* LaS(100) [Fm3̄m]/Mo(100) [Im3̄m]: r2SCAN+rVV10 work of separation W_sep 2.17 J/m², closest atomic contact across the interface 2.53 Å, ΔΦ (LaS relative to Mo) -2.06 eV
* Ti₂N(110) [P4₂/mnm]/Nb₂AlC(101̄0) [P6₃/mmc]: r2SCAN+rVV10 work of separation W_sep 3.60 J/m², closest atomic contact across the interface 2.12 Å, ΔΦ (Ti₂N relative to Nb₂AlC) -0.79 eV
* TiO₂(101) [I4₁/amd]/LaAlO₃(110) [Pm3̄m]: r2SCAN+rVV10 work of separation W_sep 1.64 J/m², closest atomic contact across the interface 1.88 Å, interface dipole 1.00 eV
* P-6m2 WC(10-10) on Fm-3m LiH(100): r2SCAN+rVV10 (remark: this method failed a lab check: work of separation) work of separation W_sep 0.621 J/m²
* In(101) on La2SiO5(100) (X1 oxyorthosilicate structure): r2SCAN+rVV10 (remark: this method failed a lab check: a work of adhesion's change between two substrates) work of separation W_sep 0.86 J/m², work of adhesion Wad (at most 2γ_metal) 0.86 J/m²
* ZnTe(111)B [F4̄3m]/Bi₂Te₂S(0001) [R3̄m]: r2SCAN+rVV10 work of separation W_sep 0.427 J/m², closest atomic contact across the interface 2.57 Å, interface dipole 0.467 eV
* Fm-3m CdO(100) on Pnnm RuSb2(101): r2SCAN+rVV10 work of separation W_sep 1.28 J/m², closest atomic contact across the interface 2.15 Å, interface dipole -0.53 eV
* AlN(112̄0) [P6₃mc]/HfO₂(110) [Fm3̄m], lattice match 3: r2SCAN+rVV10 work of separation W_sep 2.08 J/m², closest atomic contact across the interface 1.76 Å, interface dipole 1.65 eV
* Fe₃O₄(100) [Fd3̄m]/Al(100) [Fm3̄m]: r2SCAN+rVV10 work of separation W_sep 2.07 J/m², closest atomic contact across the interface 1.78 Å, ΔΦ (Fe₃O₄ relative to Al) 0.51 eV
* Cr(110)/VSi-ended V₃Si(001) stack: r2SCAN+rVV10 work of separation W_sep 4.38 J/m², work of adhesion Wad (at most 2γ_metal) 4.38 J/m², interfacial spacing d 2.12 Å
* ScRh₃(100) [Pm3̄m]/Cu₂ZnSnS₄(100) [I4̄]: r2SCAN+rVV10 (remark: this method failed a lab check: work of separation) work of separation W_sep 2.96 J/m²
* Sb(0001) [R3̄m]/In₆S₇(100) [P2₁/m]: r2SCAN+rVV10 (remark: this method failed a lab check: work of separation) work of separation W_sep 0.322 J/m²
* AgBr(100) [Fm3̄m]/Ta₃N₅(001) [Cmcm]: r2SCAN+rVV10 work of separation W_sep 1.06 J/m², closest atomic contact across the interface 2.31 Å, interface dipole 1.27 eV
* WO₃(001) [P4/nmm]/Sr₂Si(001) [Pnma]: r2SCAN+rVV10 work of separation W_sep 1.97 J/m², closest atomic contact across the interface 1.72 Å
* Ag₃Sn(021) [Pmmn]/CuAl(101̄) [C2/m]: r2SCAN+rVV10 work of separation W_sep 1.89 J/m², closest atomic contact across the interface 2.50 Å, ΔΦ (Ag₃Sn relative to CuAl) -0.09 eV
* ScAl₃(100) [Pm3̄m]/NaRhO₂(101̄4) [R3̄m]: r2SCAN+rVV10 (remark: this method failed a lab check: work of separation) work of separation W_sep 2.48 J/m²
* TaC(100) [Fm3̄m]/Zr(101̄1) [P6₃/mmc]: r2SCAN+rVV10 work of separation W_sep 3.79 J/m², closest atomic contact across the interface 2.26 Å, ΔΦ (TaC relative to Zr) -0.193 eV
* Fe(110) [Im3̄m]/SrO(100) [Fm3̄m]: r2SCAN+rVV10 (remark: this method failed a lab check: work of separation) work of separation W_sep 1.06 J/m²
* Ca₂GeO₄(010) [Pnma]/ScAl₃N₄(010) [Cm] [wurtzite (11-20)]: r2SCAN+rVV10 work of separation W_sep 1.51 J/m², closest atomic contact across the interface 1.79 Å, interface dipole -0.837 eV
* PdCoO₂(0001) [R3̄m]/MoP₂(111) [Cmc2₁]: r2SCAN+rVV10 work of separation W_sep 4.39 J/m², closest atomic contact across the interface 2.19 Å, ΔΦ (PdCoO₂ relative to MoP₂) -0.303 eV
* Cu₆Sn₅(110) [C2/c]/LaAsTe(100) [Pnma]: r2SCAN+rVV10 (remark: this method failed a lab check: work of separation) work of separation W_sep 1.09 J/m²
* La₂Zr₂O₇(110) [Fd3̄m]/NdScO₃(100) [Pnma]: r2SCAN+rVV10 work of separation W_sep 1.15 J/m², closest atomic contact across the interface 2.15 Å, interface dipole -0.21 eV
* Sb(0001)/BAs(110) stack: r2SCAN+rVV10 (remark: this method failed its lab check) work of separation W_sep 0.34 J/m², work of adhesion Wad (at most 2γ_metal) 0.34 J/m², angle of contact 83 degrees
* CuAl(001) [C2/m]/AlInP₂(100) [P4̄m2] [zincblende (110)]: r2SCAN+rVV10 (remark: this method failed a lab check: work of separation) work of separation W_sep 1.92 J/m²